According to r2SCAN, Fe<sub>3</sub>PdAs<sub>8</sub> (space group P2/m) has a Fe 3d contribution to N(E<sub>F</sub>) in states per eV per Fe atom of 0.51, a Pd 4d contribution to N(E<sub>F</sub>) in states per eV per Pd atom of 0.085, an As 4s contribution to N(E<sub>F</sub>) in states per eV per As atom of 0.010 and an As 4p contribution to N(E<sub>F</sub>) in states per eV per As atom of 0.11.
According to r2SCAN, LaPt<sub>3</sub>Sn (space group P4mm) has a La 5d contribution to N(E<sub>F</sub>) in states per eV per La atom of 0.41, a La 4f contribution to N(E<sub>F</sub>) in states per eV per La atom of 0.068, a Pt 5d contribution to N(E<sub>F</sub>) in states per eV per Pt atom of 0.17, a Sn 5s contribution to N(E<sub>F</sub>) in states per eV per Sn atom of 0.055 and a Sn 5p contribution to N(E<sub>F</sub>) in states per eV per Sn atom of 0.40.